Computed values

formula, symmetry, theory, net magnetic moment [μB per formula unit]
cubic SrIn2O4, "Fd-3m, no. 227", r2SCAN, 0.00